Simulation summary

* orthorhombic Ga4Sr3(0 1 3) slab [#71], Sr termination above Ga: r2SCAN Sr surface-atom displacement along the outward normal, referenced to the slab center -0.18 Å